Computed values

[HSE06 hybrid DFT] Cs1 Mo1 O6 P1 (space group Fddd): calculated minimum direct band gap = 4.38 eV, bandgap calculated with spin–orbit coupling (SOC) = 4.32 eV
[r2SCAN meta-GGA] Au1 Hf1 Pt2 (space group P4/mmm): imaginary part of the interband dielectric function at 3 eV = 16, imaginary part of the interband dielectric function at 5 eV = 15